Simulation summary

Bi4OsI2 in I4/m / r²SCAN+rVV10 / D_calc: 8.76 g/cm3 / formation energy with respect to competing phases: 83 meV/atom / cohesive energy: 3.21 eV atom⁻¹
Ti2AsTe2 in P-3m1 / r²SCAN+rVV10 / net magnetization: 0.00 μB per atom
Mn3Tl2Se6 in C2/m / r2SCAN meta-GGA / computed bandgap energy: 0.00 eV
LaPO in P2_1/m / r2SCAN meta-GGA / shear elastic modulus: 34 GPa / Young's modulus of elasticity: 89 GPa